* PtCd [P4/nmm]: r2SCAN density 14.54 g/cm³, mean distance to the nearest neighbour 2.821 Å, lattice constant a 2.924 Å, lattice constant c 8.212 Å, mean distance from the Cd site to its 12 nearest neighbours 2.985 Å
* MgZn7O8 [Cm]: r2SCAN density 5.36 g/cm³, energy above competing phases 12 meV/atom, cohesive energy 3.96 eV/atom
* MnNiSi2 [P21]: r2SCAN density 6.26 g/cm³, energy above competing phases 29 meV/atom, cohesive energy 4.69 eV/atom, states at Fermi level 0.18 per eV per atom
* ordered Sb2Se2.5S0.5 [R-3m]: r²SCAN+rVV10 density 5.69 g/cm³, energy above competing phases 21 meV/atom, cohesive energy 3.05 eV/atom
* a-Ta20.8Nb6.1La2.3O70.8: r²SCAN+rVV10 (remark: a learned potential made the glass) density 6.847 g/cm³, Young's modulus 84.632 GPa, mean coordination of the cations 5.831, mean bond length 2.023 Å, formation energy -3.051 eV/atom
* a-Al17.6Si9Y7.1Ti3.7O62.5: r²SCAN+rVV10 (remark: a learned potential made the glass) density 3.424 g/cm³, Young's modulus 107.993 GPa, mean coordination of the cations 4.835, mean bond length 1.912 Å, formation energy -3.285 eV/atom
* La2TaNbN5 [Cmc2_1]: r2SCAN density 8.18 g/cm³
* Mg3In2Se6 [P-3m1]: r2SCAN density 4.66 g/cm³, energy above competing phases 18 meV/atom, cohesive energy 3.39 eV/atom
* SrMo2O4 [P4/mmm]: r²SCAN+rVV10 density 6.66 g/cm³, energy above competing phases 62 meV/atom, cohesive energy 5.99 eV/atom, states at Fermi level 0.34 per eV per atom
* Mn2Ag3 [P4/m]: r2SCAN density 8.60 g/cm³, energy above competing phases 81 meV/atom, cohesive energy 2.95 eV/atom, states at Fermi level 0.37 per eV per atom
* amorphous Ga30Sn6Te64: r²SCAN+rVV10 (remark: a learned potential made the glass) density 5.454 g/cm³, Young's modulus 25.146 GPa, mean coordination 3.020, mean bond length 2.716 Å, formation energy -0.233 eV/atom
* GeS4 [C2]: r²SCAN+rVV10 density 2.67 g/cm³, energy above competing phases 35 meV/atom, cohesive energy 3.48 eV/atom
* CsErZnSe3 [Cmcm]: r2SCAN density 5.55 g/cm³, energy above competing phases -37 meV/atom [measured: density = 5.66 g/cm³ (orthorhombic, 153 K, X-ray density from lattice parameters)]
* amorphous Ta61Sr39 oxide: r²SCAN+rVV10 (remark: a learned potential made the glass) density 6.68 g/cm³
* Ge2PtSe5S [Cm]: r²SCAN+rVV10 density 6.367 g/cm³, mean distance to the nearest neighbour 2.475 Å, lattice constant a 13.44 Å, lattice constant b 3.612 Å, lattice constant c 8.609 Å, β of the conventional cell 106.7 °
* Ho3Co2Ge4 [C2/m]: r2SCAN density 9.06 g/cm³, energy above competing phases 8 meV/atom, states at Fermi level 0.46 per eV per atom
* ScHf2B2 [P4/mbm]: r2SCAN density 9.71 g/cm³, energy above competing phases 171 meV/atom, cohesive energy 6.30 eV/atom, states at Fermi level 0.58 per eV per atom
* amorphous As12Se88: r²SCAN+rVV10 (remark: a learned potential made the glass) density 4.25 g/cm³
* In6Ga3Sn [R32]: r2SCAN density 6.78 g/cm³
* LiNb2B6 [P6/mmm]: r²SCAN+rVV10 density 5.34 g/cm³, energy above competing phases -23 meV/atom, cohesive energy 6.54 eV/atom, states at Fermi level 0.21 per eV per atom
* Sr2GeTeSe5 [Cmc21]: r²SCAN+rVV10 density 5.12 g/cm³
* glassy In0.58Ga0.19W0.12Zn0.11O1.63: r²SCAN+rVV10 (remark: a learned potential made the glass) density 6.540 g/cm³, Young's modulus 97.991 GPa, mean coordination of the cations 5.284, mean bond length 2.066 Å, formation energy -1.893 eV/atom
* MnRhSe4 [P2/m]: r²SCAN+rVV10 density 6.58 g/cm³
* VPt2S2Se4 [P-3m1], AFM, alternating (10-10) planes: r²SCAN+D3(BJ) density 7.616 g/cm³, mean distance to the nearest neighbour 2.469 Å
* TaNb2AsSb2 [Imm2]: r2SCAN density 9.448 g/cm³, mean distance to the nearest neighbour 2.721 Å, lattice constant a 3.610 Å, lattice constant b 3.611 Å, lattice constant c 36.95 Å, mean distance from the Sb site to its 6 nearest neighbours 2.781 Å
* BaYCuFeO5 [I4/mmm]: r²SCAN+U density 6.14 g/cm³, energy above competing phases 7 meV/atom
* CaGe4O9 [C2]: r2SCAN density 4.65 g/cm³, energy above competing phases 27 meV/atom, cohesive energy 5.14 eV/atom [measured: CaGe4O9 (hexagonal): density = 4.61 g/cm³]
* BaEu6H2Si3B6O26 [P6mm]: r2SCAN density 5.61 g/cm³
* Fr3Cs3H2F4 [C2/m]: r2SCAN density 5.347 g/cm³, mean distance to the nearest neighbour 3.067 Å, lattice constant a 22.82 Å, lattice constant b 4.371 Å, lattice constant c 7.563 Å, β of the conventional cell 109.3 °
* Cu19O10 [P2/m]: r²SCAN+U+rVV10 density 6.23 g/cm³
* Pt2NiSn [I4/mmm]: r2SCAN density 15.54 g/cm³, energy above competing phases 60 meV/atom, cohesive energy 5.13 eV/atom, states at Fermi level 0.45 per eV per atom
* Ca4MgPd3 [I4/mcm]: r2SCAN density 4.47 g/cm³